Compound; Space group; System; Method; Remark; Result
CaCrSiO5; C2/c; -; r2SCAN+U; -; mean atomic volume 11 Å³ per atom
BaSO4; Pnma; -; BLYP; -; calculated band gap Eg 5.8 eV
Tl₃CoCl₅; I4/mcm; -; r2SCAN+U+rVV10; -; "energy above the convex hull 3 meV per atom; theoretical density 5.75 g/cc; DFT+SOC formation energy -1.072 eV atom⁻¹"
EuNiIO6; P312; -; DFT (r2SCAN); -; net magnetic moment μ 0.9 μ_B/atom
Rb2Li14Pb3O14; Immm; -; DFT (r2SCAN); -; calculated band gap Eg 2.5 eV
P-62m TaN(11-20) on Fm-3m MgO(100); -; -; r2SCAN+rVV10; -; shortest nearest-neighbour distance across the interface 2.07 Å
Ba₃Au₄In₄; Immm; -; DFT (r2SCAN); -; "Bader volume averaged over Ba sites 28.3 Å3; Bader volume averaged over Au sites 32.1 Å3; Bader volume averaged over In sites 26.6 Å3"
AlBP2; P3m1; at 5 GPa; LC-ωPBE; -; mean atomic volume 15 Å³ per atom
Sr₂Rh₅Zn₁₂; R3̄m; -; DFT (r2SCAN); -; "electron occupation of the 4d subshell per rhodium atom 8.7; rhodium 4d band centre (filled states only, Fermi level at zero) -2.46 eV; electron occupation of the 3d subshell per zinc atom 10; zinc 3d band centre (filled states only, Fermi level at zero) -7.46 eV"
LaCo₅Zn₇; Imm2; -; DFT (r2SCAN); -; net magnetic moment μ 0.6 μ_B/atom
Li₃Mn₂NpSe₆; C2/m; -; hybrid DFT (HSE06); -; calculated bandgap Eg for a single spin orientation 2.90 eV
ErPdCu₄; F4̄3m; -; DFT (r2SCAN); -; "ρ(300 K) for 8 nm × 8 nm wire (r2SCAN, SOC-corrected where applicable) 33.3 uOhm cm; electron Drude lifetime τD at room temperature from r2SCAN, with spin–orbit correction if any 12.2 fs; phonon-limited resistivity at 77 K from the Ziman formula (r2SCAN, including any spin-orbit correction) 2.83 uOhm cm; Drude plasma energy at the r2SCAN level, with any correction for the spin-orbit interaction 4.94 eV; temperature coefficient of the phonon-limited resistivity at room temperature 0.356 % per K; resistivity anisotropy ρ_max/ρ_min (r2SCAN, with any spin-orbit correction) 1.00"
CaSb4Te7; P-3m1; -; r2SCAN+rVV10; -; "energy above the convex hull 21 meV per atom; atomisation energy per atom 2.98 eV atom⁻¹; theoretical density 5.98 g/cc; DFT+SOC formation energy -0.397 eV atom⁻¹"
Pd₅HgSb; P4/mmm; -; r2SCAN+rVV10; -; ΔEf -0.3 eV atom⁻¹
La₂Ir₃AuGe₄; P4̄m2; -; DFT (r2SCAN); -; resistivity × MFP, worst axis 72.5 ×10⁻¹⁶ Ω m²
K₂PaF₇; C2/c; -; DFT (r2SCAN); -; ωLO,max 543 cm-1
SrLaZn2; P4/mmm; -; DFT (r2SCAN); -; DOS at EF 0.66 per eV per atom
TlSrLaBr₆; P3̄1c; -; r2SCAN+rVV10; -; "energy above the convex hull 88 meV per atom; atomisation energy per atom 3.90 eV atom⁻¹; theoretical density 4.31 g/cc; DFT+SOC formation energy -1.946 eV atom⁻¹"
Sc₄GaN₅; Immm; -; DFT (r2SCAN); -; "hole eff. mass (directional harmonic avg.) 0.422 m₀; Hill shear modulus 146.5 GPa; aggregate Young's modulus Y (VRH) 357.7 GPa; Poisson's ratio from the Hill-averaged bulk and shear moduli 0.221; longitudinal wave speed cL in a polycrystal 9.251 km/s"
Ga₃O₃(PO₄); R3m; samarium dopant on a gallium site; r2SCAN with HSE06 band edges; further charges may be stable; "number of unpaired electrons outside 4f shells in charge state +2 0.00; number of unpaired electrons outside 4f shells in charge state +1 1; number of unpaired electrons outside 4f shells in charge state 0 0.00"
Sr₂MgRh₄As₃; P4̄m2; -; DFT (r2SCAN); -; ΔEf -0.8 eV atom⁻¹
Ba₃CeZrS₆; R3̄c; -; r2SCAN+rVV10; -; "Bader volume averaged over Ba sites 26.5 Å3; Bader volume averaged over Ce sites 22.2 Å3; Bader volume averaged over Zr sites 13.0 Å3; Bader volume averaged over S sites 30.5 Å3"
RbK₃Na₂Bi₂; P3m1; -; r2SCAN+rVV10; -; average electron effective mass 0.11 m₀
Y₂Bi; I4/mmm; -; r2SCAN+rVV10; -; "avg. Bader charge (Y) 1.07 e; avg. Bader charge (Bi) -2.13 e"